Crystal  Symmetry  Method  Computed Eg^dir − Eg (TASK) [eV]
cubic barium stannate  Pm-3m, no. 221  TASK  0.50
Rb2Ge2O3  R-3m, no. 166  TASK  0.00
Ga2Sr3O6  I4/mmm, no. 139  TASK  0.80
alpha-germanium nitride  -  TASK  0.05